## C₁₂H₁₂Br₂N₂Zn (P1̄)
r²SCAN+rVV10 results
C11: 18.7 GPa
C12: 15.4 GPa
C13: 13.6 GPa
C22: 26.3 GPa
C23: 12.4 GPa
C33: 17.7 GPa

## Sr₂Al₂SiO₇ (P2₁)
DFT-r2SCAN results
electron effective mass for density of states calculations: 0.44 m_0
electron effective density of states (Nc) at 300 K: 7.4e+18 cm^-3
energy offset of the second conduction band from the first: 1.89 eV
hole eff. mass: 6.6 m_0
hole density-of-states effective mass: 8.0 m_0
NV (300 K): 5.7e+20 cm^-3

## Ag7Zn2Al2 (Imm2)
DFT-r2SCAN results
450 nm reflectance: 63 %
550 nm reflectance: 66 %
633 nm reflectance: 74 %
650 nm reflectance: 76 %

## LaPtIn₂ (Cmcm)
DFT-r2SCAN results
shear modulus G: 30.8 GPa
E: 82.4 GPa
Poisson ratio (ν): 0.34
mass per unit volume: 9.84 g cm⁻³
inverse volume compressibility: 82.4 GPa
AU: 1.4

## Sc₃Pd₂PtGa₃ (P6̄2m)
DFT-r2SCAN results
real relative permittivity (n² − k²) at 633 nm: 3.9
imaginary relative permittivity (2nk) at 633 nm: 26

## (101) BaMn₂Ge₂ surface (I4/mmm), film 11.5 angstroms in thickness
DFT-r2SCAN results
near-Fermi-level density of states (DOS, window half-width ≈ 0.2 eV): 0.563 states/eV per atom
spin polarization around the Fermi energy: -20.86 %
maximum site-projected spin moment: 3.550 μB

## Ag2SeO4 (I-42m)
DFT-r2SCAN results
remark: without LO-TO splitting
highest-frequency Γ mode without LO–TO splitting: 816 cm-1

## K₆O(AsO₄)Cl (F4̄3m)
DFT-HSE06 results
calculated band-gap energy: 3.04 eV

## BaSiF₆ (R3̄m), V_F center, optimal growth conditions for forming the defect
r²SCAN with HSE06 band edges results
formation energy ΔEf with the Fermi level at the center of the bandgap: 0.46 eV

## double perovskite Ca₂CoTeO₆
r²SCAN+U results
ΔEf: -2.25 eV atom⁻¹

## YInCO (R3̄m)
HSE12 results
calculated band-gap energy: 1.54 eV

## As₂O₃ (P31c), under an applied pressure of 7.5 GPa
DFT-PBEsol results
lowest Γ-point phonon frequency excluding acoustic modes (imaginary reported as negative): 86.71 cm-1
ε∞ (isotropic average): 6.172
orientationally averaged refractive index in the long-wavelength limit: 2.484
birefringence (ne − no): 0.187
lab value: As2O3 (claudetite, P21/c) at ambient pressure: size of the birefringence = 0.14 (greatest minus least index); As2O3 (phase not stated) at ambient pressure: refractive index = 1.755 (single crystal, at 589 nm)

## Ni₃Sb (I4/mmm), neutral V_Sb center, simulation box of 32 atoms
HISS results
near-Fermi-level density of states (DOS, window half-width ≈ 0.4 eV): 0.531 states/eV per atom

## Ag₇Cu₃ (C2/m)
DFT-r2SCAN results
minimum first-shell distance around Ag: 2.615 Å
longest Ag–X distance (X = first-shell neighbor): 3.016 Å

## Sr₃ScAs₃ (Pnma)
DFT-r2SCAN results
net spin moment: 0.00 Bohr magnetons per atom

## UFe₅Sn (Pnma)
DFT-r2SCAN results
saturation magnetization: 1.03 T
spin polarization at the Fermi level: -36 %

## LiGaH3 (P21/c)
DFT-r2SCAN results
electron effective mass along a direction 21° from [100]: 0.42 m_0
me* along b: 0.71 m_0
effective mass of electrons in the [101] direction: 3.1 m_0

## Au₇In₂SnBi₂ (C2/m)
DFT-r2SCAN results
density of states at the Fermi energy including spin-orbit interaction: 0.35 per eV per atom

## K₂TiBr₄Cl₂ (C2/m)
r²SCAN+rVV10 results
ΔEf: -1.83 eV atom⁻¹

## Cs₂SnOS₂ (C2/m)
r²SCAN+rVV10 results
energy above the convex hull: 80 meV atom⁻¹
cohesive energy per atom: 3.71 eV atom⁻¹
mass per unit volume: 3.93 g cm⁻³
ΔEf with SOC: -1.373 eV atom⁻¹

## Y₃AgO₆ (P1̄), CB electrons
r²SCAN + SOC results
remark: The undoped crystal's own electrons and holes change the coefficient by 10 μV/K or more up to 10¹⁸ per cm³ at 900 K, and the second set's often at heavier doping and lower temperature too. Those values hang on the gap, and on giving electrons and holes the same relaxation time. r2SCAN usually makes a gap too narrow. HSE06 gives these bands a gap of 2.47 eV
highest power factor normalised by the relaxation time at 300 K: 6.6 ×10¹⁰ W/(m K² s)
highest power factor normalised by the relaxation time at 600 K: 14 ×10¹⁰ W/(m K² s)
highest power factor normalised by the relaxation time at 900 K: 18 ×10¹⁰ W/(m K² s)

## amorphous N₅₇.₁₄Si₄₂.₈₆, Au_Si center, averaged over sites
DFT-HSE06 results
remark: this method missed its lab check in oxides; a learned potential made the glass
ε_vert(-2→-3) − E_VBM: 3.76 eV
Ec − E_vert(-2→-3): 0.46 eV
ε_vert(-3→-2) − E_VBM: 1.80 eV
Ec − E_vert(-3→-2): 2.50 eV

## Au/CdSe (0001)
r²SCAN with HSE06 band edges results
remark: this method failed a lab check: a barrier's change between two contacts on one III–V crystal; this method failed a lab check: a barrier's change between two nitrides or other such compounds on Si or Ge
Schottky barrier to the conduction band: 0.569 eV
Schottky barrier to the valence band: 0.846 eV
lab value: Au on CdSe: Schottky barrier for electrons = 0.49 eV (300 K, n-type)

## SrScSi₄N₇ (P6₃mc)
DFT-r2SCAN results
remark: signs depend on the cell's orientation
electro-optic coefficient r33: 1.19 pm/V
electro-optic coefficient r13: -0.51 pm/V
electro-optic coefficient r51: -0.37 pm/V